Simulation summary

formula, space group, method, result
NaNi3O6, I41/amd, r2SCAN+U+rVV10, volume of the conventional unit cell (Z = 8) 815.2 Å³; volume per atom 10.19 Å³
InZrCu₄, F4̄3m, HISS, volume of the conventional unit cell (24 atoms) 354.9 Å³; volume per atom 14.79 Å³